Calculated properties

hafnon (HfSiO4), Ti_Hf-Si_Hf by HSE06 (remark: the host may rearrange around Si_Hf–Ti_Hf(+2); the host may rearrange around Si_Hf(+2)) => binding energy (positive if they attract) (Fermi level at the valence band's top) 0.33 eV
monoclinic HfO2 (P2_1/c), Sn_Hf-Ca_Hf by HSE06 => binding energy (positive if they attract) (Fermi level at mid-gap) 0.11 eV
CdTe, P_Te-Ag_Cd by HSE06 => binding energy (positive if they attract) (Fermi level at mid-gap) -0.46 eV, binding energy (positive if they attract) (Fermi level at the conduction band's bottom) -0.54 eV
hexagonal GeO2, Hf_Ge-Hf_Ge by HSE06 => binding energy (positive if they attract) (Hf_Ge(0) + Hf_Ge(+1) → Hf_Ge–Hf_Ge(+1)) 0.49 eV, binding energy (positive if they attract) (Hf_Ge(0) + Hf_Ge(0) → Hf_Ge–Hf_Ge(0)) -0.15 eV
cubic Sc2O3, v_Sc-Si_Sc by PBE0 => binding energy (positive if they attract) (Si_Sc(+1) + v_Sc(-3) → Si_Sc–v_Sc(-2)) 1.03 eV, binding energy (positive if they attract) (Si_Sc(-1) + v_Sc(-3) → Si_Sc–v_Sc(-4)) -0.09 eV
hexagonal La2O3 (P-3m1), Hf on La's site next to interstitial H by HSE06 (remark: a level of Hf_La–H_i(-1) may be missing; a level of Hf_La(0) may be missing) => binding energy (positive if they attract) (Hf_La(0) + H_i(-1) → Hf_La–H_i(-1)) 0.23 eV
h-BN (P63/mmc), C on B's site next to interstitial H by PBE0 => binding energy (positive if they attract) (C_B(+1) + H_i(+1) → C_B–H_i(+2)) -0.81 eV, binding energy (positive if they attract) (C_B(+1) + H_i(-1) → C_B–H_i(0)) 2.64 eV
β-Si3N4, Si_N-P_Si by HSE06 (remark: P_Si–Si_N(+2) can rearrange into a lower defect; the host may rearrange around P_Si–Si_N(+2); P_Si–Si_N can rearrange into a lower defect) => binding energy (positive if they attract) (P_Si(+1) + Si_N(+1) → P_Si–Si_N(+2)) 0.38 eV
diamond-cubic Ge (Fd-3m), Ga on Ge's site next to interstitial F by r2SCAN => binding energy (positive if they attract) (Ga_Ge(-1) + F_i(+1) → Ga_Ge–F_i(0)) 0.71 eV, binding energy (positive if they attract) (Ga_Ge(-1) + F_i(-1) → Ga_Ge–F_i(-2)) -0.27 eV
GaN, C_Ga-C_Ga by HSE06 => binding energy (positive if they attract) (Fermi level at the valence band's top) 0.80 eV, binding energy (positive if they attract) (Fermi level at mid-gap) 0.90 eV, binding energy (positive if they attract) (Fermi level at the conduction band's bottom) 2.66 eV, binding energy (positive if they attract) (between neutral defects) 2.17 eV
monoclinic ZrO2, F_i-Ca_Zr by HSE06 (remark: Ca_Zr–F_i(-1) can rearrange into a lower defect; the host may rearrange around Ca_Zr–F_i(-1); Ca_Zr–F_i can rearrange into a lower defect; the host may rearrange around Ca_Zr(0); F_i can rearrange into a lower defect) => binding energy (positive if they attract) (Ca_Zr(0) + F_i(-1) → Ca_Zr–F_i(-1)) 1.80 eV
GaAs, v_As-O_As by HSE06 (remark: the host may rearrange around O_As–v_As(+2); O_As–v_As can rearrange into a lower defect; v_As can rearrange into a lower defect) => binding energy (positive if they attract) (O_As(+1) + v_As(+1) → O_As–v_As(+2)) 0.40 eV
Si, S_Si-P_Si by r2SCAN => binding energy (positive if they attract) (P_Si(+1) + S_Si(0) → P_Si–S_Si(+1)) 1.05 eV
InGaZnO4 (P2/m), F_i-N_O, alloy with ordered site occupancy by HSE06 (remark: N_O–F_i can rearrange into a lower defect; F_i can rearrange into a lower defect) => binding energy (positive if they attract) (Fermi level at the conduction band's bottom) -0.43 eV
α-Al2O3 (R-3c), Cl on O's site next to a vacancy of Al by PBE0 (remark: Cl_O–v_Al(+3) can rearrange into a lower defect; Cl_O–v_Al can rearrange into a lower defect; v_Al(+2) can rearrange into a lower defect; the host may rearrange around v_Al(+2); v_Al can rearrange into a lower defect) => binding energy (positive if they attract) (Cl_O(+1) + v_Al(+2) → Cl_O–v_Al(+3)) 2.53 eV
wurtzite AlN (P63mc), B on Al's site next to B on Al's site by HSE06 (remark: some electrons of B_Al–B_Al(-2) may be the host's own) => binding energy (positive if they attract) (Fermi level at the conduction band's bottom) 0.83 eV
sinoite (Si2N2O), v_Si-F_O by PBE0 (remark: the host may rearrange around v_Si(-2); v_Si can rearrange into a lower defect) => binding energy (positive if they attract) (F_O(+1) + v_Si(-2) → F_O–v_Si(-1)) 3.75 eV
ZnO, Ga_Zn-Ga_Zn by HSE06 => binding energy (positive if they attract) (Ga_Zn(+1) + Ga_Zn(+1) → Ga_Zn–Ga_Zn(+2)) -0.56 eV
low quartz (SiO2), Sn_Si-Ga_Si by HSE06 => binding energy (positive if they attract) (Fermi level at mid-gap) -0.05 eV, binding energy (positive if they attract) (between neutral defects) 0.16 eV
2H-WSe2, v_W-v_Se by r2SCAN (remark: the host may rearrange around v_Se–v_W(-2)) => binding energy (positive if they attract) (v_Se(0) + v_W(-2) → v_Se–v_W(-2)) 1.65 eV
bixbyite In2O3 (Ia-3), Ge_In-C_O by HSE06 => binding energy (positive if they attract) (Fermi level at the conduction band's bottom) 1.00 eV, binding energy (positive if they attract) (between neutral defects) 1.00 eV
HfZrO4 (Pc), Ti_Hf-Sr_Hf, alloy with ordered site occupancy by HSE06 (remark: the host may rearrange around Sr_Hf–Ti_Hf(0)) => binding energy (positive if they attract) (Sr_Hf(0) + Ti_Hf(0) → Sr_Hf–Ti_Hf(0)) 0.72 eV
tetragonal rutile SnO2, In_Sn-Ga_Sn by r2SCAN => binding energy (positive if they attract) (Ga_Sn(0) + In_Sn(-1) → Ga_Sn–In_Sn(-1)) 0.06 eV, binding energy (positive if they attract) (Ga_Sn(-1) + In_Sn(-1) → Ga_Sn–In_Sn(-2)) -0.34 eV
4H-SiC, P_Si-Mg_Si by HSE06 => binding energy (positive if they attract) (Fermi level at the valence band's top) -0.06 eV, binding energy (positive if they attract) (Fermi level at mid-gap) 1.00 eV, binding energy (positive if they attract) (Fermi level at the conduction band's bottom) 1.00 eV, binding energy (positive if they attract) (between neutral defects) 3.09 eV